Calculated properties

monoclinic AgZnAsS₃ [Cc, no. 9], evaluated at temperature T = 300 K by r2SCAN => frequency at 50% cumulative lattice thermal conductivity 23 1/cm, frequency at 90% cumulative lattice thermal conductivity 106 1/cm
tetragonal CsGdTe₄ [P4/nbm, no. 125], evaluated at temperature T = 300 K by r2SCAN+rVV10 => frequency at 50% cumulative lattice thermal conductivity 28 1/cm, frequency at 90% cumulative lattice thermal conductivity 68 1/cm
Rb2CaP2O6 [R-3m], at 600 K by r2SCAN => frequency at 50% cumulative lattice thermal conductivity 84 1/cm, frequency at 90% cumulative lattice thermal conductivity 502 1/cm
monoclinic Sr₂Mg(BO₃)₂ [C2/m, no. 12], evaluated at temperature T = 300 K by r2SCAN => frequency at 50% cumulative lattice thermal conductivity 74 1/cm, frequency at 90% cumulative lattice thermal conductivity 262 1/cm